Simulation summary

| compound | symmetry | system | method | remark | CBM effective mass [m₀] |
|---|---|---|---|---|---|
| Mg3Ni3MnO8 | R-3m, #166 | - | r2SCAN+U | - | 2.40 |
| Sr4GeP4 | P42/nmc, #137 | - | r2SCAN+rVV10 | - | 0.66 |
| CCl3F3Si | C2/m, #12 | +2.4% [100] uniaxial strain, lateral dimensions fixed | r2SCAN+D3(BJ)-ATM | - | 2.12 |
| C6H8Br4Hg2N2 | P-1, #2 | - | rVV10 | - | 1.14 |
| CoCr2TiO6 | R3, #146 | - | r2SCAN+U | - | 6.30 |
| C39H31NO4S | P1, #1 | - | r2SCAN+rVV10 | - | 8.70 |
| NiCr2S4 | C2/m, #12 | - | DFT (r2SCAN) | - | 1.60 |
| CsRb2KS2 | P-4m2, #115 | - | rSCAN | - | 0.35 |
| SiSn | F-43m | - | DFT (LDA) | doubtful | 0.13 |
| Li2TeBr6 | P-31m, #162 | - | r2SCAN+rVV10 | - | 1.00 |
| Y2NBr3 | C2/m, #12 | - | hybrid DFT (HSE06) | doubtful | 1.61 |
| Cs2Pt3NpS6 | Fmmm | - | r2SCAN+rVV10 | - | 14.00 |
| Cs2KMnF6 | I4/mmm, #139 | - | r2SCAN+U | - | 6.00 |
| potassium trifluoroberyllate | P212121, #19 | - | DFT (r2SCAN) | - | 0.62 |
| C12H16O3 | P-1, #2 | - | r2SCAN+rVV10 | - | 13.00 |
| Si4N4SO | Cm | - | MGGAC | - | 0.76 |